DFT results

Formula  Space group  Method  Real part of the dielectric function at 633 nm  Imaginary permittivity ε″ at 633 nm
KTlAgCl₄  Cmcm, no. 63  r2SCAN+rVV10  1.4  1.8